Simulation summary

FHfN (Pmmn, orthorhombic) was studied in r2SCAN+rVV10, where its energy above the convex hull equals 85 meV atom⁻¹, its E_coh equals 6.94 eV/atom, its density equals 9.09 g/cc and its ΔH_f (incl. SOC) equals -2.808 eV/atom.
Holes in Bi4In2S9 (P-3c1) was studied in r2SCAN+SOC (remark: The undoped crystal's own electrons and holes change the coefficient by 10 μV/K or more up to 10¹⁸ per cm³ at 600 K and up to 10¹⁹ at 900 K, and the second set's often at heavier doping and lower temperature too. Those values hang on the gap, and on giving electrons and holes the same relaxation time. r2SCAN usually makes a gap too narrow. HSE06 gives these bands a gap of 0.86 eV), where its S (900 K, doping 1e+18 cm⁻³) equals 56 μV K⁻¹, its S (900 K, doping 1e+19 cm⁻³) equals 370 μV K⁻¹, its S (900 K, doping 1e+20 cm⁻³) equals 214 μV K⁻¹ and its S (900 K, doping 1e+21 cm⁻³) equals 72 μV K⁻¹.
Within r²SCAN, Sc4Ni3In (R-3m) is found to have a heat of formation of -0.5 eV/atom.
Within r2SCAN+rVV10, Hf0.49Ta0.23Mg0.17Al0.11Ox glass (remark: a learned potential made the glass; this method failed its lab check; its conductivities tend to be low) is found to have an AF thermal conductivity at 100 K of 0.375 W m-1 K-1, an AF thermal conductivity at 150 K of 0.528 W m-1 K-1, an AF thermal conductivity at 200 K of 0.647 W m-1 K-1, an AF thermal conductivity at 250 K of 0.735 W m-1 K-1, an AF thermal conductivity at 400 K of 0.881 W m-1 K-1 and an AF thermal conductivity at 500 K of 0.927 W m-1 K-1.
Al-site Na in aluminum antimonide (1/16 substitution) was studied in GGA-PBEsol (remark: doubtful: the moment doesn't fit the electron count, so bands are partly filled on this k-mesh), where its calculated widest DOS gap near the Fermi level E_F equals 0.964 eV and its calculated energy gap between occupied and unoccupied states equals 0.000 eV. In experiments on undoped AlSb (F-43m), the band gap is 1.58 eV (indirect).
A Hf vacancy in cubic hafnium pyrovanadate (Pa-3, cubic) was studied in r2SCAN with HSE06 band edges, where its N_unpaired (q = +3) equals 1, its N_unpaired (q = +1) equals 1, its N_unpaired (q = 0) equals 0.00, its N_unpaired (q = -1) equals 1, its N_unpaired (q = -2) equals 0.00 and its N_unpaired (q = -4) equals 0.00.
Bi vacancy in BiTeO4 (C2) (site 4c at 0.23 0.51 0.1) was studied in r2SCAN with HSE06 band edges (remark: further charges may be stable), where its zero-phonon transition energy for electron capture by the q = 0 defect equals 2.19 eV, its reorganization energy for electron capture by the q = 0 defect equals 2.04 eV, its average phonon energy for electron capture in charge state 0 equals 27 meV, its lower bound on the Huang–Rhys factor S for electron capture in charge state 0 equals 75.3 and its classical barrier for nonradiative electron capture in the 0 charge state equals 0.00 eV.
51R-silicon carbide was studied in r²SCAN, where its density-of-states mass of conduction electrons equals 1.3 m0, its conduction-band effective DOS at 300 K equals 3.7e+19 cm^-3, its energy offset of the second conduction band from the first equals 0.03 eV, its hole effective mass m_h* equals 1.5 m0, its density-of-states mass m_d* for holes equals 2.3 m0 and its N_v at 300 K equals 8.7e+19 cm^-3. When SiC (6H, P63mc) is measured, the hole mass is 1 m_e.
Ta5Ga2C3 (R-3m) was studied in r²SCAN, where its magnetization M equals 0.0 μB per atom.
Br6CdGe2 (C2/m, monoclinic) was studied in rev-vdW-DF2, where its mean atomic volume equals 29 Å3/atom.
Cd4S6SeZn3 (R3m, rhombohedral) was studied in SevenNet-l3i5 (machine-learned potential), where its min. optical phonon freq. at Γ (imag. as negative) equals 22.61 1/cm.
YHIBr (R3m) was studied in r2SCAN+rVV10, where its electric field gradient V_zz at I equals 11.4 ×10²¹ V/m², its I quadrupolar asymmetry parameter η_Q equals 0.00, its modulus of the iodine nuclear quadrupole coupling e²Qq/h equals 189 MHz, its frequency of the uppermost I NQR line equals 56.7 MHz, its electric field gradient V_zz at Br equals 3.28 ×10²¹ V/m² and its Br quadrupolar asymmetry parameter η_Q equals 0.00.